* K2U3O8(IO3)4 [P-1]: r²SCAN energy separation ΔE to the next valence band 0.28 eV
* Na2Ga2O3 (sodium gallium oxide) [C2/m]: r²SCAN energy separation ΔE to the next valence band 0.11 eV
* Rb5CuSb2 (rubidium copper antimonide) [R-3m]: r2SCAN+rVV10 energy separation ΔE to the next valence band 0.00 eV
* BiO2 [Pmc21]: r²SCAN energy separation ΔE to the next valence band 0.06 eV